Calculations on AgCu3Se2 (C2/m) with r²SCAN yield a reflectance at a wavelength of 450 nm of 37 %, a reflectance at a wavelength of 550 nm of 41 %, a reflectance at a wavelength of 633 nm of 41 % and a reflectance at a wavelength of 650 nm of 41 %.